{"compound": "rhombohedral Rb12KO7", "space_group": "R-3", "method": "r2SCAN+rVV10", "magnetisation μ0M [T]": 0.020, "Fermi-level spin polarization [%]": -100}
{"compound": "tetragonal Ti5Fe4Pt", "space_group": "P4/mmm", "method": "DFT-r2SCAN", "magnetisation μ0M [T]": 0.19, "Fermi-level spin polarization [%]": 3}
{"compound": "rhombohedral Cs2PdPu3O12", "space_group": "R-3", "method": "r2SCAN+U", "magnetisation μ0M [T]": 0.22}
{"compound": "Y6Rh2Bi", "space_group": "Immm", "method": "DFT-r2SCAN", "magnetisation μ0M [T]": 0.022, "Fermi-level spin polarization [%]": -15}
{"compound": "Mn2CrAl", "space_group": "P4/mmm", "method": "DFT-r2SCAN", "magnetisation μ0M [T]": 0.84, "Fermi-level spin polarization [%]": -30}